crystal; symmetry; functional; result
hexagonal Mg3Sc3Pd2Au; P-62m; PET-OMat-S (machine-learned potential); "cell volume V 178.6 Å³; number of atoms in the cell 9"
trigonal Sn7Ge3Si2; P3m1; PBE; "cell volume V 365.3 Å³; number of atoms in the cell 12"
Ta6TiVCo4; Amm2; r2SCAN-L; cell volume V (24 atoms) 359.9 Å³
wurtzite ZnTe; P63mc; PBEsol; cell volume V (4 atoms) 111.7 Å³
rhombohedral barium metaborate; R-3; r2SCAN+rVV10; cell volume V (hexagonal axes, 63 atoms) 877.6 Å³
trigonal Sc2CuIn3; P3m1; PET-OMAD-S (machine-learned potential); cell volume V (Z = 1) 123.8 Å³
CsMgP; P4/nmm; r2SCAN; "cell volume V 175.5 Å³; number of formula units Z 2"
tetragonal WSiO4; I-4m2; CHGNet 0.3.0 (machine-learned potential); "cell volume V 140.2 Å³; number of atoms in the cell 12"
trigonal Os3As2; P-3m1; HISS; cell volume V (5 atoms) 75.55 Å³
cubic LiIn3; Pm-3m; r2SCAN+rVV10; cell volume V (4 atoms) 89.88 Å³
orthorhombic Li6SnSi2O9; Cmc2_1; r2SCAN; "cell volume V 750.2 Å³; number of formula units Z 4"
trigonal SrSbBiO6; P312; AM05; "cell volume V 139.2 Å³; number of atoms in the cell 9"